{"compound": "Ti2MoSn", "space_group": "P4/mmm", "method": "r2SCAN", "energy above hull [meV/atom]": 60, "cohesive energy [eV/atom]": 4.88, "states at Fermi level [per eV per atom]": 0.48, "unenhanced Sommerfeld coefficient [mJ/(mol K²)]": 4.56, "density [g/cm³]": 7.55, "formation energy with spin-orbit coupling [eV/atom]": -0.312}
{"compound": "Sr2Rh3PtAs4", "space_group": "P-4m2, tetragonal", "method": "r2SCAN", "energy above hull [meV/atom]": 76, "cohesive energy [eV/atom]": 4.54, "states at Fermi level [per eV per atom]": 0.57, "unenhanced Sommerfeld coefficient [mJ/(mol K²)]": 13.4, "density [g/cm³]": 8.52, "formation energy with spin-orbit coupling [eV/atom]": -0.822}
{"compound": "YIn2SnSe4", "space_group": "P2/m, monoclinic", "method": "r2SCAN+rVV10", "energy above hull [meV/atom]": 126, "cohesive energy [eV/atom]": 3.94, "states at Fermi level [per eV per atom]": 0.30, "unenhanced Sommerfeld coefficient [mJ/(mol K²)]": 5.68, "density [g/cm³]": 5.82, "formation energy with spin-orbit coupling [eV/atom]": -0.950}
{"compound": "MgHf4SnC2", "space_group": "P-6m2, hexagonal", "method": "r2SCAN", "energy above hull [meV/atom]": 39, "cohesive energy [eV/atom]": 6.40, "states at Fermi level [per eV per atom]": 0.30, "unenhanced Sommerfeld coefficient [mJ/(mol K²)]": 5.60, "density [g/cm³]": 10.28, "formation energy with spin-orbit coupling [eV/atom]": -0.694}
{"compound": "Ag3OF2", "space_group": "Pnma, orthorhombic", "method": "r2SCAN", "energy above hull [meV/atom]": 48, "cohesive energy [eV/atom]": 2.98, "states at Fermi level [per eV per atom]": 0.34, "unenhanced Sommerfeld coefficient [mJ/(mol K²)]": 4.86, "density [g/cm³]": 7.63}
{"compound": "Pt4AuSe8", "space_group": "F-43m, cubic", "method": "r2SCAN", "energy above hull [meV/atom]": 58, "cohesive energy [eV/atom]": 3.93, "states at Fermi level [per eV per atom]": 0.41, "unenhanced Sommerfeld coefficient [mJ/(mol K²)]": 12.6, "density [g/cm³]": 8.92, "formation energy with spin-orbit coupling [eV/atom]": -0.356}
{"compound": "ScMn4P2", "space_group": "P42/mnm", "method": "r2SCAN", "energy above hull [meV/atom]": 40, "cohesive energy [eV/atom]": 4.09, "states at Fermi level [per eV per atom]": 0.52, "unenhanced Sommerfeld coefficient [mJ/(mol K²)]": 8.54, "density [g/cm³]": 5.73}
{"compound": "Mg3GaSn4", "space_group": "Pmmm, orthorhombic", "method": "r2SCAN", "energy above hull [meV/atom]": 146, "cohesive energy [eV/atom]": 2.63, "states at Fermi level [per eV per atom]": 0.41, "unenhanced Sommerfeld coefficient [mJ/(mol K²)]": 7.60, "density [g/cm³]": 5.50, "formation energy with spin-orbit coupling [eV/atom]": -0.003}
{"compound": "Ca2Zn3Ga4Si", "space_group": "P-4m2, tetragonal", "method": "r2SCAN", "energy above hull [meV/atom]": 53, "cohesive energy [eV/atom]": 2.82, "states at Fermi level [per eV per atom]": 0.20, "unenhanced Sommerfeld coefficient [mJ/(mol K²)]": 4.8, "density [g/cm³]": 5.20}
{"compound": "Ag7Zn2Al2", "space_group": "Imm2", "method": "r2SCAN", "energy above hull [meV/atom]": 49, "cohesive energy [eV/atom]": 2.76, "states at Fermi level [per eV per atom]": 0.25, "unenhanced Sommerfeld coefficient [mJ/(mol K²)]": 6.4, "density [g/cm³]": 8.59}
{"compound": "Ra2CrH6", "space_group": "Fm-3m, cubic", "method": "r2SCAN", "energy above hull [meV/atom]": 0.0, "cohesive energy [eV/atom]": 2.69, "states at Fermi level [per eV per atom]": 0.31, "unenhanced Sommerfeld coefficient [mJ/(mol K²)]": 6.57, "density [g/cm³]": 5.95, "formation energy with spin-orbit coupling [eV/atom]": -0.416}
{"compound": "MnNiPd2", "space_group": "P4/mmm, tetragonal", "method": "r2SCAN", "energy above hull [meV/atom]": 65, "cohesive energy [eV/atom]": 4.30, "states at Fermi level [per eV per atom]": 0.62, "unenhanced Sommerfeld coefficient [mJ/(mol K²)]": 5.84, "density [g/cm³]": 9.88}
{"compound": "Y5Co5In", "space_group": "Cmcm, orthorhombic", "method": "r2SCAN", "energy above hull [meV/atom]": 81, "cohesive energy [eV/atom]": 4.40, "states at Fermi level [per eV per atom]": 0.54, "unenhanced Sommerfeld coefficient [mJ/(mol K²)]": 14.1, "density [g/cm³]": 6.27}
{"compound": "Zr5MnSb3", "space_group": "P-62m, hexagonal", "method": "r2SCAN", "energy above hull [meV/atom]": 56, "cohesive energy [eV/atom]": 5.02, "states at Fermi level [per eV per atom]": 0.57, "unenhanced Sommerfeld coefficient [mJ/(mol K²)]": 12.15, "density [g/cm³]": 7.64, "formation energy with spin-orbit coupling [eV/atom]": -0.656}
{"compound": "Cu6MgOF11", "space_group": "P1, triclinic", "method": "r2SCAN", "energy above hull [meV/atom]": 93, "cohesive energy [eV/atom]": 3.88, "states at Fermi level [per eV per atom]": 0.41, "unenhanced Sommerfeld coefficient [mJ/(mol K²)]": 18.4, "density [g/cm³]": 4.52}
{"compound": "Y5SnS4", "space_group": "I4/m, tetragonal", "method": "r2SCAN", "energy above hull [meV/atom]": 49, "cohesive energy [eV/atom]": 5.53, "states at Fermi level [per eV per atom]": 0.35, "unenhanced Sommerfeld coefficient [mJ/(mol K²)]": 8.3, "density [g/cm³]": 4.99, "formation energy with spin-orbit coupling [eV/atom]": -1.959}
{"compound": "ordered Ga0.625Al0.375", "space_group": "C2/m, monoclinic", "method": "r2SCAN", "energy above hull [meV/atom]": 112, "cohesive energy [eV/atom]": 3.01, "states at Fermi level [per eV per atom]": 0.38, "unenhanced Sommerfeld coefficient [mJ/(mol K²)]": 0.91, "density [g/cm³]": 5.29}
{"compound": "Hf3Ni2Pt2As4", "space_group": "Pm", "method": "r2SCAN", "energy above hull [meV/atom]": 79, "cohesive energy [eV/atom]": 5.48, "states at Fermi level [per eV per atom]": 0.23, "unenhanced Sommerfeld coefficient [mJ/(mol K²)]": 6.1, "density [g/cm³]": 11.94, "formation energy with spin-orbit coupling [eV/atom]": -0.812}
{"compound": "Ga4SnBi", "space_group": "F-43m, cubic", "method": "r2SCAN", "energy above hull [meV/atom]": 250, "cohesive energy [eV/atom]": 2.58, "states at Fermi level [per eV per atom]": 0.45, "unenhanced Sommerfeld coefficient [mJ/(mol K²)]": 6.30, "density [g/cm³]": 7.63, "formation energy with spin-orbit coupling [eV/atom]": 0.246}
{"compound": "YCu2AlGe", "space_group": "I4mm, tetragonal", "method": "r2SCAN", "energy above hull [meV/atom]": 74, "cohesive energy [eV/atom]": 4.38, "states at Fermi level [per eV per atom]": 0.30, "unenhanced Sommerfeld coefficient [mJ/(mol K²)]": 3.60, "density [g/cm³]": 6.21}
{"compound": "AuF", "space_group": "Pnma, orthorhombic", "method": "r2SCAN+rVV10", "energy above hull [meV/atom]": 36, "cohesive energy [eV/atom]": 3.10, "states at Fermi level [per eV per atom]": 0.05, "unenhanced Sommerfeld coefficient [mJ/(mol K²)]": 0.26, "density [g/cm³]": 12.26, "formation energy with spin-orbit coupling [eV/atom]": -0.748}
{"compound": "Ca3Ag3SbP2", "space_group": "P-62m, hexagonal", "method": "r2SCAN", "energy above hull [meV/atom]": 5, "cohesive energy [eV/atom]": 3.54, "states at Fermi level [per eV per atom]": 0.003, "unenhanced Sommerfeld coefficient [mJ/(mol K²)]": 0.063, "density [g/cm³]": 5.39, "formation energy with spin-orbit coupling [eV/atom]": -0.849}
{"compound": "Ca3Co4Ge4", "space_group": "I-43m, cubic", "method": "r2SCAN", "energy above hull [meV/atom]": 19, "cohesive energy [eV/atom]": 4.13, "states at Fermi level [per eV per atom]": 0.52, "unenhanced Sommerfeld coefficient [mJ/(mol K²)]": 13.5, "density [g/cm³]": 5.58}
{"compound": "Ba2Pt6AlP", "space_group": "R-3m, rhombohedral", "method": "r2SCAN", "energy above hull [meV/atom]": 36, "cohesive energy [eV/atom]": 5.43, "states at Fermi level [per eV per atom]": 0.31, "unenhanced Sommerfeld coefficient [mJ/(mol K²)]": 7.4, "density [g/cm³]": 11.84, "formation energy with spin-orbit coupling [eV/atom]": -0.869}
{"compound": "Pu3SnC", "space_group": "Pm-3m, cubic", "method": "r2SCAN", "energy above hull [meV/atom]": 0.0, "cohesive energy [eV/atom]": 4.68, "states at Fermi level [per eV per atom]": 1.11, "unenhanced Sommerfeld coefficient [mJ/(mol K²)]": 13.10, "density [g/cm³]": 12.08, "formation energy with spin-orbit coupling [eV/atom]": -0.557}
{"compound": "Pd12Cu3Zn", "space_group": "P4/mmm", "method": "r2SCAN", "energy above hull [meV/atom]": 14, "cohesive energy [eV/atom]": 4.03, "states at Fermi level [per eV per atom]": 0.98, "unenhanced Sommerfeld coefficient [mJ/(mol K²)]": 37.1, "density [g/cm³]": 11.19}
{"compound": "PuB4", "space_group": "P4/mbm, tetragonal", "method": "r2SCAN", "energy above hull [meV/atom]": 0.0, "cohesive energy [eV/atom]": 6.21, "states at Fermi level [per eV per atom]": 0.30, "unenhanced Sommerfeld coefficient [mJ/(mol K²)]": 3.50, "density [g/cm³]": 9.33, "formation energy with spin-orbit coupling [eV/atom]": -0.606, "measured": "density = 9.285 g/cm³ (tetragonal)"}
{"compound": "Ti6MoCu", "space_group": "I4/mmm, tetragonal", "method": "r2SCAN", "energy above hull [meV/atom]": 49, "cohesive energy [eV/atom]": 4.73, "states at Fermi level [per eV per atom]": 1.06, "unenhanced Sommerfeld coefficient [mJ/(mol K²)]": 19.92, "density [g/cm³]": 5.72}
{"compound": "Sc2Bi", "space_group": "P4/nmm, tetragonal", "method": "r2SCAN", "energy above hull [meV/atom]": 0.0, "cohesive energy [eV/atom]": 4.11, "states at Fermi level [per eV per atom]": 0.64, "unenhanced Sommerfeld coefficient [mJ/(mol K²)]": 4.50, "density [g/cm³]": 6.74, "formation energy with spin-orbit coupling [eV/atom]": -0.628}
{"compound": "RbPbMn2Br8", "space_group": "P-3, trigonal", "method": "r2SCAN+U+rVV10", "energy above hull [meV/atom]": 109, "states at Fermi level [per eV per atom]": 0.16, "unenhanced Sommerfeld coefficient [mJ/(mol K²)]": 4.6, "density [g/cm³]": 4.37, "formation energy with spin-orbit coupling [eV/atom]": -1.117}
{"compound": "Ba6H8S", "space_group": "R-3, rhombohedral", "method": "r2SCAN", "energy above hull [meV/atom]": 38, "cohesive energy [eV/atom]": 3.05, "states at Fermi level [per eV per atom]": 0.11, "unenhanced Sommerfeld coefficient [mJ/(mol K²)]": 3.9, "density [g/cm³]": 3.98}
{"compound": "MgAu4Zn2In", "space_group": "R-3m, rhombohedral", "method": "r2SCAN", "energy above hull [meV/atom]": 58, "cohesive energy [eV/atom]": 2.88, "states at Fermi level [per eV per atom]": 0.26, "unenhanced Sommerfeld coefficient [mJ/(mol K²)]": 4.88, "density [g/cm³]": 12.77, "formation energy with spin-orbit coupling [eV/atom]": -0.290}